Sc2AgNaSe4 in R-3m, #166
functional: DFT (r2SCAN)
unit cell volume (hexagonal axes, 24 atoms): 540.0 Å³

HgCd6Se3Te4 in R3m, #160
functional: SevenNet-l3i5+D3(BJ) (machine-learned potential)
unit cell volume (hexagonal axes, Z = 3): 1351 Å³

CsSbN in C2/m, #12
functional: PET-OMAD-S (machine-learned potential)
unit cell volume (Z = 4): 446.6 Å³
volume per atom: 37.22 Å³

SnInAu2 in P-6m2, #187
functional: DFT (r2SCAN)
unit cell volume: 89.97 Å³
number of formula units Z: 1
volume per atom: 22.49 Å³

Ti4RhPd in P4/mmm
functional: DFT (r2SCAN)
unit cell volume (6 atoms): 93.42 Å³
volume per atom: 15.57 Å³

Sr2ZrTiO6 in Pmm2
functional: DFT (r2SCAN)
unit cell volume: 132.9 Å³
number of formula units Z: 1

Al3In5N4Sb4 in R3m, #160
functional: DFT-PBEsol
unit cell volume (hexagonal axes): 985.8 Å³
number of atoms in the cell: 48

Ru2P in Pnma, #62
functional: DFT-PBE
unit cell volume: 160.2 Å³
number of formula units Z: 4